First-principles data

Ag2MgSiSe4 (I-42m) by r2SCAN+rVV10 => isochoric heat capacity C_V at T = 50 K 76.8 J/(mol K), isochoric heat capacity C_V at T = 100 K 128.8 J/(mol K), isochoric heat capacity C_V at T = 200 K 172.0 J/(mol K), isochoric heat capacity C_V at T = 298 K 185.6 J/(mol K), isochoric heat capacity C_V at T = 600 K 196.0 J/(mol K), isochoric heat capacity C_V at T = 1000 K 198.4 J/(mol K)
Ru2Co5Ni (I4/mmm) by PBEsol+DMFT => Sommerfeld coefficient 68.664 mJ/(mol K²)
MgScTi4Co6 (I4/mmm) by PBEsol+DMFT => Sommerfeld coefficient 39.54 mJ/(mol K²)
BaLa2Mg9 (R-3m) by r2SCAN => E_above_hull 28 meV/atom, cohesive energy (E_coh) 2.21 eV atom⁻¹, electronic DOS g(E_F) 0.80 per eV per atom, γ_bare 22.6 mJ/(mol K²), D_calc 3.04 g cm⁻³
ScAlIrO6 (P-31c) by r2SCAN => vibrational entropy at 50 K 5.4 J/(mol K), vibrational entropy at 100 K 25.2 J/(mol K), vibrational entropy at 200 K 81.9 J/(mol K), vibrational entropy at 298 K 137.7 J/(mol K), vibrational entropy at 600 K 267.3 J/(mol K), vibrational entropy at 1000 K 375.3 J/(mol K)
Ba8CaAu4 (C2/m) by r2SCAN => E_above_hull 41 meV/atom, cohesive energy (E_coh) 2.96 eV atom⁻¹, electronic DOS g(E_F) 0.85 per eV per atom, γ_bare 26.1 mJ/(mol K²), D_calc 5.01 g cm⁻³, heat of formation with spin-orbit effects included -0.490 eV atom⁻¹
Hf3Co8Zn (R3m) by r2SCAN => E_above_hull 9 meV/atom, cohesive energy (E_coh) 5.10 eV atom⁻¹, electronic DOS g(E_F) 0.97 per eV per atom, γ_bare 27.5 mJ/(mol K²), D_calc 11.23 g cm⁻³, heat of formation with spin-orbit effects included -0.238 eV atom⁻¹
Ca2NiZn2 (Ibam) by r2SCAN => E_above_hull 67 meV/atom, cohesive energy (E_coh) 2.53 eV atom⁻¹, electronic DOS g(E_F) 0.40 per eV per atom, γ_bare 4.75 mJ/(mol K²), D_calc 3.78 g cm⁻³
ScAu8Zn4 (I4/mmm) by r2SCAN => E_above_hull 56 meV/atom, cohesive energy (E_coh) 3.18 eV atom⁻¹, electronic DOS g(E_F) 0.33 per eV per atom, γ_bare 10.1 mJ/(mol K²), D_calc 13.96 g cm⁻³, heat of formation with spin-orbit effects included -0.319 eV atom⁻¹
Ca4Pd3Ag (P4/mmm) by r2SCAN => E_above_hull 24 meV/atom, cohesive energy (E_coh) 3.51 eV atom⁻¹, electronic DOS g(E_F) 0.28 per eV per atom, γ_bare 5.28 mJ/(mol K²), D_calc 5.46 g cm⁻³
Ti3FeAl4 (P4/mmm), in the Mn3FeAl4 lattice by PBEsol+DMFT => Sommerfeld coefficient 20.584 mJ/(mol K²)
Sc6InGa (P4/mmm) by r2SCAN => E_above_hull 39 meV/atom, cohesive energy (E_coh) 4.03 eV atom⁻¹, electronic DOS g(E_F) 0.63 per eV per atom, γ_bare 11.92 mJ/(mol K²), D_calc 4.26 g cm⁻³
Y2FeGa3 (P63/mmc) by r2SCAN => E_above_hull 134 meV/atom, cohesive energy (E_coh) 4.08 eV atom⁻¹, electronic DOS g(E_F) 0.53 per eV per atom, γ_bare 7.44 mJ/(mol K²), D_calc 6.54 g cm⁻³
Sm2O3 (C2/m) by r2SCAN => isochoric heat capacity C_V at T = 50 K 22.0 J/(mol K), isochoric heat capacity C_V at T = 100 K 50.0 J/(mol K), isochoric heat capacity C_V at T = 200 K 87.0 J/(mol K), isochoric heat capacity C_V at T = 298 K 103.5 J/(mol K), isochoric heat capacity C_V at T = 600 K 118.5 J/(mol K), isochoric heat capacity C_V at T = 1000 K 122.5 J/(mol K); vs lab value: heat capacity 27.37 cal/(mol K) (monoclinic, 298 K)
Sr2RhZn3Sn4 (P-4m2) by r2SCAN => E_above_hull 94 meV/atom, cohesive energy (E_coh) 3.07 eV atom⁻¹, electronic DOS g(E_F) 0.45 per eV per atom, γ_bare 10.6 mJ/(mol K²), D_calc 6.63 g cm⁻³, heat of formation with spin-orbit effects included -0.422 eV atom⁻¹
Y5IrIn4 (P4/mmm) by r2SCAN => E_above_hull 34 meV/atom, cohesive energy (E_coh) 4.40 eV atom⁻¹, electronic DOS g(E_F) 0.45 per eV per atom, γ_bare 10.6 mJ/(mol K²), D_calc 7.23 g cm⁻³, heat of formation with spin-orbit effects included -0.669 eV atom⁻¹
Sc6SnSe3 (P21/m) by r2SCAN => E_above_hull 98 meV/atom, cohesive energy (E_coh) 4.71 eV atom⁻¹, electronic DOS g(E_F) 0.70 per eV per atom, γ_bare 16.5 mJ/(mol K²), D_calc 4.62 g cm⁻³, heat of formation with spin-orbit effects included -1.207 eV atom⁻¹
Co2Ag3Al3 (P4/mmm), 5 GPa by PBEsol+DMFT => Sommerfeld coefficient 18.144 mJ/(mol K²)
BaEuAg2S2F2 (P4mm) by r2SCAN => E_above_hull 38 meV/atom, cohesive energy (E_coh) 4.44 eV atom⁻¹, electronic DOS g(E_F) 0.24 per eV per atom, γ_bare 4.56 mJ/(mol K²), D_calc 6.39 g cm⁻³
NbPt2 (P6/mmm), 12 GPa by PBEsol+DMFT => Sommerfeld coefficient 9.015 mJ/(mol K²)
Rb2NaVF6 (R-3m) by r2SCAN+U => vibrational entropy at 50 K 30 J/(mol K), vibrational entropy at 100 K 96 J/(mol K), vibrational entropy at 200 K 211 J/(mol K), vibrational entropy at 298 K 294 J/(mol K), vibrational entropy at 600 K 457 J/(mol K), vibrational entropy at 1000 K 582 J/(mol K)
hexagonal WC (P-6m2) by Eliashberg theory (on r2SCAN's linear response, with PBEsol's spin-orbit correction) => linear specific heat coefficient γ_el (r2SCAN, incl. any SOC correction) 0.75 mJ/(mol K²), T_c (anisotropic Eliashberg, r2SCAN, any SOC correction included) 0.0 K, λ 0.16, isotropic Eliashberg T_c 0.0 K, λ × mean-squared phonon energy from r2SCAN (SOC correction included, if any) 547 meV², α²F-weighted log-average phonon energy from r2SCAN, including any correction for SOC 42.8 meV; vs lab value: Sommerfeld coefficient 0.79 mJ/(mol K²); WC (B1, Fm-3m): superconducting temperature 10 K (composition approximate)
ScNiP (Pnma), (010) facet, 5.6 Å thick layer by PBEsol+DMFT => Sommerfeld coefficient 4.827 mJ/(mol K²)
NbVAl6 (P4/mmm) by r2SCAN => E_above_hull 6 meV/atom, cohesive energy (E_coh) 4.48 eV atom⁻¹, electronic DOS g(E_F) 0.15 per eV per atom, γ_bare 2.88 mJ/(mol K²), D_calc 4.20 g cm⁻³
Ba3In2Ga4 (P3m1) by r2SCAN => E_above_hull 52 meV/atom, cohesive energy (E_coh) 3.02 eV atom⁻¹, electronic DOS g(E_F) 0.39 per eV per atom, γ_bare 8.37 mJ/(mol K²), D_calc 5.39 g cm⁻³
Sr3AuSn3Bi2 (P-62m) by r2SCAN+rVV10 => E_above_hull 51 meV/atom, cohesive energy (E_coh) 3.47 eV atom⁻¹, electronic DOS g(E_F) 0.47 per eV per atom, γ_bare 9.99 mJ/(mol K²), D_calc 7.46 g cm⁻³, heat of formation with spin-orbit effects included -0.681 eV atom⁻¹
Li3Gd(BO3)2 (P21/c) by r2SCAN => vibrational entropy at 50 K 8 J/(mol K), vibrational entropy at 100 K 37 J/(mol K), vibrational entropy at 200 K 109 J/(mol K), vibrational entropy at 298 K 178 J/(mol K), vibrational entropy at 600 K 336 J/(mol K), vibrational entropy at 1000 K 474 J/(mol K)
Y2Zr3Si4 (P21/c) by r2SCAN, harmonic, at constant volume => isochoric heat capacity at 298 K from r2SCAN harmonic lattice dynamics 203.4 J/(mol K)
BaLu2O4 (Fd-3m) by r2SCAN => vibrational entropy at 50 K 18.2 J/(mol K), vibrational entropy at 100 K 55.3 J/(mol K), vibrational entropy at 200 K 123.9 J/(mol K), vibrational entropy at 298 K 178.5 J/(mol K), vibrational entropy at 600 K 289.8 J/(mol K), vibrational entropy at 1000 K 376.6 J/(mol K)
ScCoZn (Imma) by PBEsol+DMFT => Sommerfeld coefficient 5.388 mJ/(mol K²)
Ba7Rh(BO3)6 (R-3) by r2SCAN => isochoric heat capacity C_V at T = 50 K 141 J/(mol K), isochoric heat capacity C_V at T = 100 K 294 J/(mol K), isochoric heat capacity C_V at T = 200 K 461 J/(mol K), isochoric heat capacity C_V at T = 298 K 557 J/(mol K), isochoric heat capacity C_V at T = 600 K 698 J/(mol K), isochoric heat capacity C_V at T = 1000 K 755 J/(mol K)
Zr5TiN (Cm) by PBEsol+DMFT => Sommerfeld coefficient 19.936 mJ/(mol K²)